rhombohedral FeCr3Nb2 (R-3m) was studied in DFT (r2SCAN), where its logarithmic derivative of the magnetic moment with respect to volume equals 2.06 and its bulk modulus under hydrostatic loading equals 215 GPa.